Calculated properties

Ti3Nb (Pmmn); r²SCAN; density of states within about 0.4 eV of the Fermi energy 1.245 states/eV per atom
Al5C3N (P63mc), at 300 K; r²SCAN; κ_lat (a axis) 29 W m-1 K-1; κph ∥ b 29 W m-1 K-1; c-axis lattice thermal conductivity 20 W m-1 K-1
Sc2Mg2Ag2AuZn (P-4m2, #115); r²SCAN; ωp 4.99 eV; rms band velocity at the Fermi level 5.58 ×10⁵ m/s; λ × ρ0 11.9 ×10⁻¹⁶ Ω m²; minimum plasma frequency 4.89 eV; maximum Drude plasma frequency 5.04 eV; figure of merit ρλ along the optimal transport axis 11.6 ×10⁻¹⁶ Ω m²
WRuRhPt (Pmmm); r²SCAN; imaginary part of the dielectric constant due to interband transitions at 3 eV 31; imaginary part of the dielectric constant due to interband transitions at 5 eV 8.7
BaAgSF (P4/nmm, #129), substitutional strontium on the silver site, Δμ at the growth limit of lowest defect ΔHf; r2SCAN with HSE06 band edges (remark: further charges may be stable); formation energy for EF in the middle of the band gap 2.04 eV
Bi2Se2S (R3m); r2SCAN + SOC (remark: The undoped crystal's own electrons and holes change the coefficient by 10 μV/K or more up to 10¹⁸ per cm³ at 300 K, up to 10¹⁹ at 600 K and up to 10²⁰ at 900 K, and the second set's often at heavier doping and lower temperature too. Those values, of which some even have their sign reversed, hang on the gap, and on giving electrons and holes the same relaxation time. r2SCAN usually makes a gap too narrow. HSE06 gives these bands a gap of 0.38 eV); undoped electrical conductivity over relaxation time at 300 K 0.012 ×10¹⁸ per Ω m s; undoped electrical conductivity over relaxation time at 600 K 0.38 ×10¹⁸ per Ω m s; undoped electrical conductivity over relaxation time at 900 K 1.6 ×10¹⁸ per Ω m s
YCuOTe (P4/nmm); r2SCAN + SOC; SOC-corrected r2SCAN band gap 1.45 eV
monoclinic LaTaO4 (P21/c); r²SCAN; single-crystal elastic constant C11 185 GPa; single-crystal elastic constant C12 85.4 GPa; single-crystal elastic constant C13 76.3 GPa; single-crystal elastic constant C22 280 GPa; single-crystal elastic constant C23 129 GPa; single-crystal elastic constant C33 259 GPa
K2MnU3O11 (R-3c, #167), 300 K; r2SCAN+U; median mean free path (MFP) of heat-conducting phonons 15 nm; median group velocity of heat-carrying phonons 2.4 km/s; thermal-conductivity-weighted median phonon lifetime 6.1 ps
Ge3MoO6 (P312); r2SCAN+U; calculated Eg 2.29 eV
Ba3AgAu (Pnma, #62); r²SCAN; density of states at the Fermi level with spin-orbit coupling 0.76 per eV per atom
ordered MoSb0.5P0.5 (Pmn21, #31); PBEsol (remark: without LO-TO splitting); highest phonon wavenumber at q = 0 (without LO–TO splitting) 381 cm^-1